PBEsol predicts that Zr2NiPb (#11) has a unit cell volume of 161.2 Å³ and a number of formula units Z of 2. revTPSS predicts that CaZrB4 (#191) has a unit cell volume of 66.67 Å³ and a number of formula units Z of 1.